[DFT (r2SCAN)] Pd4Cu5Si (P-1): interband ε2 (0.5 eV) = 83, interband ε2 (0.75 eV) = 45, interband ε2 (1 eV) = 30, interband ε2 (1.25 eV) = 26, interband ε2 (1.5 eV) = 25, interband ε2 (2 eV) = 17